Computed values

[r²SCAN+rVV10] ScBr2I [No. 12], at the lattice parameters of TlBr2I: lowest optical phonon at the zone centre (negative if imaginary) = -174.4 cm⁻¹